compound & space group & case & method & remark & result \\
\hline
NdN & Fm-3m & electrons & HSE06 hybrid DFT & - & S (900 K, doping 1e+18 cm⁻³) -171 μV K⁻¹; S (900 K, doping 1e+19 cm⁻³) -318 μV K⁻¹; S (900 K, doping 1e+20 cm⁻³) -176 μV K⁻¹ \\
La2HfO5 & Pnma & holes & r2SCAN + spin-orbit coupling & - & S (900 K, doping 1e+18 cm⁻³) 830 μV K⁻¹; S (900 K, doping 1e+19 cm⁻³) 632 μV K⁻¹; S (900 K, doping 1e+20 cm⁻³) 433 μV K⁻¹; S (900 K, doping 1e+21 cm⁻³) 236 μV K⁻¹ \\
AgAsPtS$_{2}$ & Cmc2$_{1}$ & holes & r2SCAN + spin-orbit coupling & The undoped crystal's own electrons and holes change the coefficient by 10 μV/K or more up to 10¹⁸ per cm³ at 300 K, up to 10¹⁹ at 600 K and up to 10²⁰ at 900 K, and the second set's often at heavier doping and lower temperature too. Those values, of which some even have their sign reversed, hang on the gap, and on giving electrons and holes the same relaxation time. r2SCAN usually makes a gap too narrow. HSE06 gives these bands a gap of 0.69 eV & S (900 K, doping 1e+18 cm⁻³) -94 μV K⁻¹; S (900 K, doping 1e+19 cm⁻³) -55 μV K⁻¹; S (900 K, doping 1e+20 cm⁻³) 157 μV K⁻¹; S (900 K, doping 1e+21 cm⁻³) 116 μV K⁻¹ \\
SrZrGe2O7 & C2 & electrons & r2SCAN + spin-orbit coupling & - & S (900 K, doping 1e+18 cm⁻³) -552 μV K⁻¹; S (900 K, doping 1e+19 cm⁻³) -355 μV K⁻¹; S (900 K, doping 1e+20 cm⁻³) -172 μV K⁻¹; S (900 K, doping 1e+21 cm⁻³) -64 μV K⁻¹ \\
NiP$_{2}$Zr$_{2}$ & P6$_{3}$/mmc & electrons & r2SCAN + spin-orbit coupling & The undoped crystal's own electrons and holes change the coefficient by 10 μV/K or more up to 10²¹ per cm³ at 300 K, up to 10²¹ at 600 K and up to 10²¹ at 900 K, and the second set's often at heavier doping and lower temperature too. Those values hang on the overlap, and on giving electrons and holes the same relaxation time. r2SCAN can close a real gap. HSE06 gives these bands no gap & S (900 K, doping 1e+18 cm⁻³) -29 μV K⁻¹; S (900 K, doping 1e+19 cm⁻³) -30 μV K⁻¹; S (900 K, doping 1e+20 cm⁻³) -31 μV K⁻¹; S (900 K, doping 1e+21 cm⁻³) -43 μV K⁻¹ \\
AgK$_{2}$Sb & Cmcm & electrons & r2SCAN + spin-orbit coupling & - & S (900 K, doping 1e+18 cm⁻³) -578 μV K⁻¹; S (900 K, doping 1e+19 cm⁻³) -382 μV K⁻¹; S (900 K, doping 1e+20 cm⁻³) -206 μV K⁻¹; S (900 K, doping 1e+21 cm⁻³) -112 μV K⁻¹ \\
Li$_{2}$Nb$_{4}$O$_{11}$ & C2/m & holes & r2SCAN + spin-orbit coupling & The holes are so heavy that they may hop rather than move in bands, which the calculation assumes & S (900 K, doping 1e+18 cm⁻³) 808 μV K⁻¹; S (900 K, doping 1e+19 cm⁻³) 609 μV K⁻¹; S (900 K, doping 1e+20 cm⁻³) 411 μV K⁻¹; S (900 K, doping 1e+21 cm⁻³) 213 μV K⁻¹ \\
Sr(IO$_{3}$)$_{2}$·H$_{2}$O & C2/c & holes & r2SCAN + spin-orbit coupling & - & S (900 K, doping 1e+18 cm⁻³) 779 μV K⁻¹; S (900 K, doping 1e+19 cm⁻³) 581 μV K⁻¹; S (900 K, doping 1e+20 cm⁻³) 383 μV K⁻¹; S (900 K, doping 1e+21 cm⁻³) 188 μV K⁻¹ \\